- monoclinic La₃Te₂S (space group No. 12): DFT-PBEsol near-Fermi-level density of states (DOS, window half-width ≈ 0.4 eV) 0.646 states/eV per atom